Computed values

Task: estimate the PET-OMat-S (machine-learned potential) result for In₄Se₃S₂ [C2/m, No. 12].
Answer: unit cell volume 462.7 Å³ and number of formula units Z 2

Task: estimate the r2SCAN meta-GGA result for WTaZr₂N₂ [P4mm, No. 99].
Answer: conventional cell volume (6 atoms) 88.66 Å³ and volume per atom 14.78 Å³

Q: What does GGA-PBE give for PdCs₂I₆ [I4/mmm, No. 139]?
A: The volume of the unit cell (Z = 2) is 796.3 Å³.

Q: What does HSE06 hybrid DFT give for V₅Sc [Cmmm, No. 65]?
A: The unit-cell volume is 176.6 Å³ and the number of formula units Z is 2.

Q: What does r2SCAN meta-GGA give for L12 Pt₃Ti [Pm3̄m, No. 221]?
A: The unit-cell volume is 60.45 Å³, the number of formula units Z is 1 and the volume per atom is 15.11 Å³.

Q: What does PBE0 give for KV₂O₁₃I₃ [Ima2, No. 46]?
A: The conventional cell volume (Z = 4) is 1179 Å³.

Q: What does GGA-PBEsol give for Li2Zr7S9 [P3m1]?
A: The volume of the conventional unit cell (18 atoms) is 307.6 Å³.

Q: What does r2SCAN+rVV10 give for olivine-type Mg₂SiSe₄?
A: The unit-cell volume is 647.1 Å³, the number of atoms in the cell is 28 and the volume per atom is 23.11 Å³.